Compound & Symmetry & Theory & Result \\
\hline
FeIn(AsO$_{4}$)$_{2}$ & I$\bar{4}$m2, tetragonal & r2SCAN+U & isochoric molar heat capacity at 50 K 34 J/(mol K); isochoric molar heat capacity at 100 K 98 J/(mol K); isochoric molar heat capacity at 200 K 179 J/(mol K); isochoric molar heat capacity at 298 K 220 J/(mol K); isochoric molar heat capacity at 600 K 271 J/(mol K); isochoric molar heat capacity at 1000 K 288 J/(mol K) \\
Fe$_{5}$Co$_{3}$B$_{8}$ & Cm, monoclinic & PBEsol+DMFT & linear specific heat coefficient γ 100.98 mJ/(mol K²) \\
Mo$_{2}$RhCu & Pmmm, orthorhombic & PBEsol+DMFT & linear specific heat coefficient γ 8.256 mJ/(mol K²) \\
beta-VO(SO$_{4}$) & - & r2SCAN+U & isochoric molar heat capacity at 50 K 15.4 J/(mol K); isochoric molar heat capacity at 100 K 44.1 J/(mol K); isochoric molar heat capacity at 200 K 86.1 J/(mol K); isochoric molar heat capacity at 298 K 111.3 J/(mol K); isochoric molar heat capacity at 600 K 149.1 J/(mol K); isochoric molar heat capacity at 1000 K 163.8 J/(mol K) \\
La$_{3}$Co$_{2}$Sn$_{3}$ & C2/m, monoclinic & r²SCAN & energy above hull (E$_{hull}$) 160 meV atom⁻¹; cohesive energy E$_{c}$ 4.41 eV per atom; N(E$_{F}$) 0.49 per eV per atom; band value of the electronic specific heat coefficient 9.20 mJ/(mol K²); mass density 7.45 g/cm^3; formation energy per atom including spin-orbit coupling -0.532 eV per atom \\
Ca2AgGe & Fm-3m & r²SCAN & energy above hull (E$_{hull}$) 47 meV atom⁻¹; cohesive energy E$_{c}$ 3.25 eV per atom; N(E$_{F}$) 0.49 per eV per atom; band value of the electronic specific heat coefficient 4.64 mJ/(mol K²); mass density 4.52 g/cm^3 \\
In5Ga6Sn & C2/m & r²SCAN & energy above hull (E$_{hull}$) 122 meV atom⁻¹; cohesive energy E$_{c}$ 2.57 eV per atom; N(E$_{F}$) 0.39 per eV per atom; band value of the electronic specific heat coefficient 11.0 mJ/(mol K²); mass density 6.88 g/cm^3; formation energy per atom including spin-orbit coupling 0.122 eV per atom \\
CuNi(CN)$_{4}$ & Cmcm, orthorhombic & r2SCAN+rVV10 & vibrational entropy at 50 K 23 J/(mol K); vibrational entropy at 100 K 64 J/(mol K); vibrational entropy at 200 K 141 J/(mol K); vibrational entropy at 298 K 205 J/(mol K); vibrational entropy at 600 K 340 J/(mol K); vibrational entropy at 1000 K 452 J/(mol K) \\